DFT results

SrMgUO₅ (C2/c) by r²SCAN => mean Bader charge (Sr) 1.66 e, mean Bader charge (Mg) 1.75 e, mean Bader charge (U) 3.00 e, mean Bader charge (O) -1.28 e